Crystal; Space group; System; Functional; Remark; Result
Fe2PtCu2Ni2; C2/m, #12; -; EAM (force field); -; "Hill shear modulus 54.52 GPa; isotropic Young's modulus in the Voigt–Reuss–Hill (VRH) scheme 146.8 GPa; polycrystalline Poisson's ratio ν (Hill average) 0.346; aggregate compressional wave velocity V_P 4.524 km s⁻¹; transverse wave speed c_T in a polycrystalline solid 2.195 km s⁻¹; Debye temperature from elastic constants 324.8 K"
Cd3Zn2STe4; R3m, #160; -; Stillinger-Weber (force field); -; "Hill shear modulus 22.70 GPa; isotropic Young's modulus in the Voigt–Reuss–Hill (VRH) scheme 59.14 GPa; C11 82.14 GPa; C12 34.38 GPa; C13 32.60 GPa; C33 86.62 GPa"
Sn4Si7C; Pm, #6; -; PET-OMAD-S (machine-learned potential); -; "Hill shear modulus 34.39 GPa; isotropic Young's modulus in the Voigt–Reuss–Hill (VRH) scheme 88.98 GPa; polycrystalline Poisson's ratio ν (Hill average) 0.294; H_V (empirical estimate) 5.193 GPa; aggregate compressional wave velocity V_P 5.233 km s⁻¹; transverse wave speed c_T in a polycrystalline solid 2.828 km s⁻¹"
Pb2CdSnTe4; R3m, #160; -; PET-MAD-S 1.6 (machine-learned potential); -; "Hill shear modulus 16.27 GPa; isotropic Young's modulus in the Voigt–Reuss–Hill (VRH) scheme 43.05 GPa; C11 57.91 GPa; C12 31.57 GPa; C13 31.32 GPa; C33 60.12 GPa"
Li8Zn; I4/mmm, #139; -; PET-OMat-S (machine-learned potential); -; "Hill shear modulus 8.59 GPa; isotropic Young's modulus in the Voigt–Reuss–Hill (VRH) scheme 22.02 GPa; C11 30.46 GPa; C12 6.53 GPa; C13 13.46 GPa; C33 23.75 GPa"
CuSnAsSe; R3m, #160; -; SevenNet-l3i5 (machine-learned potential); -; "Hill shear modulus 16.71 GPa; isotropic Young's modulus in the Voigt–Reuss–Hill (VRH) scheme 45.32 GPa; C11 80.74 GPa; C12 41.28 GPa; C13 34.18 GPa; C33 91.74 GPa"
Y2Pd2In; P4/mbm, #127; at the lattice parameters of Np2Pd2In; CHGNet 0.3.0 (machine-learned potential); doubtful: it relaxed to a cell whose proportions differ from the given one's by over 8%; "Hill shear modulus 9.43 GPa; isotropic Young's modulus in the Voigt–Reuss–Hill (VRH) scheme 27.15 GPa; C11 87.30 GPa; C12 71.84 GPa; C13 69.50 GPa; C33 83.53 GPa"
HfAg5; P4/mmm; -; PET-OMat-S (machine-learned potential); -; "Hill shear modulus 22.18 GPa; isotropic Young's modulus in the Voigt–Reuss–Hill (VRH) scheme 61.48 GPa; C11 104.0 GPa; C12 79.56 GPa; C13 83.52 GPa; C33 105.2 GPa"
YV2Ge2; I4/mmm, #139; -; PET-OMat-S (machine-learned potential); -; "Hill shear modulus 51.50 GPa; isotropic Young's modulus in the Voigt–Reuss–Hill (VRH) scheme 134.9 GPa; C11 141.2 GPa; C12 113.2 GPa; C13 84.39 GPa; C33 229.4 GPa"
AuAlS2; P2/c, #13; -; PET-OMat-S+D3(BJ) (machine-learned potential); -; "Hill shear modulus 36.35 GPa; isotropic Young's modulus in the Voigt–Reuss–Hill (VRH) scheme 95.31 GPa; polycrystalline Poisson's ratio ν (Hill average) 0.311; aggregate compressional wave velocity V_P 4.519 km s⁻¹; transverse wave speed c_T in a polycrystalline solid 2.366 km s⁻¹; Debye temperature from elastic constants 298.4 K"
In4P2AsSb; Pmm2, #25; -; PET-OMat-S (machine-learned potential); -; "Hill shear modulus 25.65 GPa; isotropic Young's modulus in the Voigt–Reuss–Hill (VRH) scheme 65.36 GPa; polycrystalline Poisson's ratio ν (Hill average) 0.274; H_V (empirical estimate) 3.874 GPa; aggregate compressional wave velocity V_P 4.045 km s⁻¹; transverse wave speed c_T in a polycrystalline solid 2.257 km s⁻¹"
Cd2ZnS3; P3m1; -; r²SCAN; -; "Hill shear modulus 20.47 GPa; isotropic Young's modulus in the Voigt–Reuss–Hill (VRH) scheme 55.57 GPa; C11 94.99 GPa; C12 47.96 GPa; C13 45.90 GPa"